Simulation summary

Crystal & Space group & Theory & Unit cell volume [Å³] & Number of formula units Z \\
\hline
tetragonal BaTiO3 & P4mm & MACE-MPA-0 (machine-learned potential) & 67.18 & 1 \\